First-principles data

Formula; Space group; System; Functional; Result
RhSbP; P2_1/c; missing P atom (VP), at the defect's most favorable μ limit; r2SCAN with HSE06 band edges; formation energy with Fermi level in mid gap 1.80 eV
Y2RuRhGe2; Pmc2_1; -; r2SCAN; "colour CIELAB (L*) 74; colour CIELAB (a*) -2; colour CIELAB (b*) 2; colour CIELAB (C*) 3"